Task: estimate the DFT-r2SCAN result for orthorhombic magnesium germanium nitride (space group Pna21).
Answer: rms displacement along one axis (N, 0 K) 5.0 pm, rms displacement along one axis (N, 300 K) 6.5 pm, rms displacement along one axis (Mg, 0 K) 4.9 pm, rms displacement along one axis (Mg, 300 K) 7.0 pm, rms displacement along one axis (Ge, 0 K) 3.3 pm and rms displacement along one axis (Ge, 300 K) 5.4 pm

Q: What does DFT-r2SCAN give for AgInSnS4 (space group Imma)?
A: The rms displacement along one axis (Sn, 0 K) is 3.8 pm and the rms displacement along one axis (Sn, 300 K) is 9.5 pm.

Task: estimate the DFT-r2SCAN result for rock salt baria.
Answer: rms displacement along one axis (O, 0 K) 7.2 pm, rms displacement along one axis (O, 300 K) 11.8 pm, rms displacement along one axis (Ba, 0 K) 3.9 pm and rms displacement along one axis (Ba, 300 K) 9.9 pm

Task: estimate the DFT-r2SCAN result for periclase (magnesium monoxide).
Answer: rms displacement along one axis (O, 0 K) 5.1 pm, rms displacement along one axis (O, 300 K) 6.3 pm, rms displacement along one axis (Mg, 0 K) 4.7 pm and rms displacement along one axis (Mg, 300 K) 6.3 pm